orthorhombic As2 Ga1 In3 Sb2 (Pmm2) / r2SCAN meta-GGA / unit cell volume: 242.1 Å³ / number of formula units Z: 1
monoclinic Ba1 S2 Sn1 (P2$_{1}$/c) / r2SCAN meta-GGA / unit cell volume: 474.6 Å³ / number of formula units Z: 4
rhombohedral C$_{12}$H$_{12}$CrO$_{6}$ (R3) / r2SCAN+D3(BJ) / unit cell volume (hexagonal axes): 896.9 Å³ / number of atoms in the cell: 93 / volume per atom: 9.644 Å³
orthorhombic O6 Pb1 Sr1 Zr2 (Pmm2) / MACE-MPA-0 (machine-learned potential) / unit cell volume (10 atoms): 150.6 Å³
Bi2VO5 (I4mm) / r2SCAN+U / unit cell volume (16 atoms): 226.1 Å³ / volume per atom: 14.13 Å³
M'-YTaO$_{4}$ / DFT-LDA / unit cell volume (12 atoms): 139.9 Å³
zinc-blende InP / AM05 / unit cell volume (8 atoms): 207.0 Å³
Nb2O2F3 (C2/c) / r2SCAN meta-GGA / unit cell volume: 361.5 Å³ / number of formula units Z: 4